Simulation summary

lithium hafnium chloride Li2HfCl6 in No. 148 by r2SCAN+D4 => density 3.29 g/cm³, energy above competing phases -31 meV/atom
Ta3Ru2Ga in P4/mmm by DFT (r2SCAN) => resistivity times mean free path, ρλ (in the basal plane) 10.37 10⁻¹⁶ Ω m², resistivity times mean free path, ρλ (along c) 36.19 10⁻¹⁶ Ω m², Poisson's ratio (Hill average) 0.330, longitudinal speed of sound in a polycrystal 4.711 km/s, transverse speed of sound in a polycrystal 2.371 km/s, elastic Debye temperature 313.2 K
LaTe2S in Cmcm by rev-vdW-DF2 => density 6.20 g/cm³, energy above competing phases -10 meV/atom, states at Fermi level 0.18 per eV per atom
CsCl-type TlCl by hybrid DFT (HSE06) => calculated band gap 2.85 eV [lab value: band gap = 3.25 eV (CsCl structure, 4.2 K, indirect, X6+ to R6-)]
zirconium tantalum nitride ZrTaN3 in No. 62, gap: HSE06, wavelength: 589, thickness: 500 by DFT (r2SCAN) => calculated Kane energy of the transition across the least direct gap 0.51 eV
thallium silver scandium selenide Tl2Ag3ScSe4 in No. 134 by r2SCAN+rVV10 => density 7.20 g/cm³, cohesive energy 3.58 eV/atom
Zn(OH)2 in P212121 by DFT (r2SCAN) => density 3.15 g/cm³, energy above competing phases -1 meV/atom, cohesive energy 3.65 eV/atom [lab value: density = 3.05 g/cm³ (orthorhombic, 298 K)]
fluorite-type Al2Pt in No. 225, at 1.5 GPa by DFT (r2SCAN) => lowest optical phonon at the zone centre (negative if imaginary) 243.2 cm⁻¹, electron-phonon coupling constant λ 0.429, electrons' mean free path at 300 K 13.37 nm
copper gallium chloride CuGaCl4 in No. 112 by hybrid DFT (HSE06) => calculated band gap 3.78 eV
cesium telluride Cs2Te2 in No. 71 by hybrid DFT (HSE06) => calculated band gap 1.55 eV
W-Rh-Pt-Zn compound WRh6Pt2Zn in No. 10 by DFT (r2SCAN) => shear modulus 113 GPa, Young's modulus 296 GPa
Ge5SiAsP5 in No. 8, sheet, 3 layers by DFT (LDA) (remark: doubtful) => surface ionization energy 4.97 eV